DFT results

1. Ni(NH3)2C2O4 [C2/m]: r2SCAN+rVV10 heat of formation -0.83 eV/atom
2. orthorhombic CoRhPtNi [Pmmm]: PBEsol+DMFT highest long-lived on-site d-electron moment in the paramagnetic (PM) phase 1.211 μB, maximum instantaneous local moment of a d shell 1.782 μB, quasiparticle mass renormalization 2.195
3. WMo11 [Immm], neutral Mo vacancy (site 1 of 5), 24-atom cell, W-rich: HSE06 hybrid DFT (remark: doubtful: it includes the strain energy of another functional's geometry) E_f 3.96 eV
4. orthorhombic YPd3Au4 [Immm]: r2SCAN meta-GGA bare plasma frequency ω_pl 4.21 eV, root mean square (RMS) electron velocity on the Fermi surface 5.83 ×10⁵ m/s, bulk resistivity × electron mean free path 17.4 ×10⁻¹⁶ Ω m², minimum plasma energy ħω_p 3.41 eV, maximum plasma frequency 4.81 eV, ρλ along the most favorable axis 13.9 ×10⁻¹⁶ Ω m²
5. tetragonal La2MgAu3Ga4 [P-4m2]: r2SCAN meta-GGA C11 144 GPa, C12 46.9 GPa, C13 77.5 GPa, C33 122 GPa, C44 48.3 GPa, C66 31.3 GPa
6. tetragonal Be2SeS [I-42d]: r2SCAN meta-GGA electronic part of the relative permittivity (ε_el) 5.29, ionic dielectric constant 2.03, refractive index 2.30, birefringence 0.001, sub-bandgap reflectance 0.155, optical polarizability 8.85 Å³ per formula unit
7. trigonal CsAlSe2O8 [P-3m1], at 8 GPa: DFT (PBEsol) V/N 14.4 A^3/atom
8. cubic Fr2KYCl6 [Fm-3m]: HSE06 hybrid DFT (remark: doubtful) directional harmonic mean hole mass ⟨1/m_h*⟩⁻¹ 2.452 mₑ
9. tetragonal NaSn5 [P-421m]: r2SCAN meta-GGA reflectivity for light of wavelength 450 nm 57 %, reflectivity for light of wavelength 550 nm 54 %, reflectivity for light of wavelength 633 nm 53 %, reflectivity for light of wavelength 650 nm 53 %
10. YbZnGaAl2 [I4mm]: r2SCAN meta-GGA density of states at the Fermi energy 0.35 per eV per atom
11. KNOF2 [Pnma], (100) surface, ending in N over O, from the bulk band edges: r2SCAN meta-GGA conduction band minimum below the vacuum level 2.92 eV
12. hydrochlorothiazide form I (C7H8ClN3O4S2): r2SCAN+rVV10 electric field gradient V_zz at Cl 36.1 ×10²¹ V/m², asymmetry parameter of the electric field gradient at Cl 0.16, size of the Cl NMR quadrupolar coupling C_Q 71.4 MHz, highest nuclear quadrupole resonance frequency of chlorine 35.9 MHz
13. orthorhombic MnAu2Zn8 [Immm]: r2SCAN meta-GGA Bader volume averaged over Mn sites 12.8 Å^3, Bader volume averaged over Au sites 21.6 Å^3, Bader volume averaged over Zn sites 13.8 Å^3
14. hexagonal ZnCuP [P-62m]: DFT-LDA electronic DOS in a window of about ±0.2 eV centered on the Fermi energy 0.302 states/eV per atom
15. hexagonal CaAs [P-62m]: HSE06+SOC undoped a-axis Seebeck coefficient at 300 K 382 μV K⁻¹, undoped a-axis Seebeck coefficient at 600 K 287 μV K⁻¹, undoped a-axis Seebeck coefficient at 900 K 270 μV K⁻¹, Seebeck coefficient along c at zero doping and T = 300 K -494 μV K⁻¹, Seebeck coefficient along c at zero doping and T = 600 K -352 μV K⁻¹, Seebeck coefficient along c at zero doping and T = 900 K -304 μV K⁻¹
16. triclinic K2AgPS4 [P-1]: r2SCAN+rVV10 incompressibility 24 GPa
17. monoclinic nickel phosphorus triselenide (NiPSe3) [C2/m], (130) facet, terminated by 2 Se, with Se beneath, from the bulk band edges: r2SCAN+rVV10 surface ionization energy 5.84 eV
18. monoclinic Sr2Sn2N [P21/m]: r2SCAN+rVV10 ρλ figure of merit along the worst transport axis 215 ×10⁻¹⁶ Ω m²
19. a-Si0.8Y0.15Ti0.05ON0.61: a learned potential density ρ 3.108 g/cc, atom density 77.973 atoms/nm³, mean cation coordination number 4.389
20. a-(SnO2)0.397(In2O3)0.192(Ga2O3)0.178(SiO2)0.233: r2SCAN+rVV10 (remark: a learned potential made the glass; this method failed its lab check; its conductivities tend to be low) AF thermal conductivity at 600 K 0.764 W m⁻¹ K⁻¹
21. orthorhombic YSc4Se6 [Cmcm]: r2SCAN meta-GGA density of states at the Fermi energy 0.39 per eV per atom
22. tetragonal titania (TiO2) [P42/mnm], diffusion of Ti-site In via Ti vacancies, rutile, 5- charge state: HSE06 hybrid DFT (remark: The guest and the vacancy have formal charges of one sign, so they may repel, and be kept together only by the definition) E_mig for 3D diffusion 1.78 eV, highest transition-state energy among solute hops 1.78 eV
23. HfRh in contact with InAlP2 (001): r2SCAN with HSE06 band edges (remark: this method failed its lab check) barrier height Φ_Bn 0.83 eV, barrier height Φ_Bp 1.41 eV
24. YScAl2 [P4/mmm]: r2SCAN meta-GGA density of states at the Fermi energy 0.39 per eV per atom
25. monoclinic FeZn6Ga6 [C2/m]: v2-sregTM electronic DOS in a window of about ±0.4 eV centered on the Fermi energy 0.396 states/eV per atom, DOS spin polarization near E_F -17.70 %, largest local magnetic moment (spin contribution) 1.414 μB
26. cubic Be2Au [Fd-3m]: HSE06 hybrid DFT heat of formation -0.14 eV/atom
27. hexagonal NpAlGa [P6/mmm], +1.2% biaxial strain in the (0001) plane: PET-OMat-S (machine-learned potential) V/N 19.3 A^3/atom
28. tetragonal Sr2MgRh4Bi3 [P-4m2]: r2SCAN meta-GGA size of the Mg NMR quadrupolar coupling C_Q 1.34 MHz, highest nuclear quadrupole resonance frequency of magnesium 0.402 MHz
29. Rb2IrBr2F4 [I4/mmm]: r2SCAN shifted to the HSE06 gap refractive index in the long-wavelength limit 1.73, electronic part of the relative permittivity (ε_el) 3.00, optical constant n at 589 nm 1.78, static electronic birefringence 0.258, birefringence value (Δn) at λ = 589 nm 0.287, photon energy at which the direct absorption coefficient reaches 1 μm⁻¹ 4.92 eV
30. tetragonal MnHf4N5 [I4/m]: r2SCAN meta-GGA total DOS at the Fermi energy calculated with SOC 0.19 per eV per atom, cohesion energy calculated with SO coupling 6.80 eV/atom
31. a-(Al2O3)0.25(HfO2)0.375(SiO2)0.375: r2SCAN+rVV10 (remark: a learned potential made the glass) density ρ 4.90 g/cc
32. Ag2GaBS4 [I-4]: r2SCAN meta-GGA powder d_eff 20.0 pm/V, maximum second-order NLO coefficient d for co-polarized fundamental and SH waves 27.3 pm/V, Miller's delta 0.110 pm/V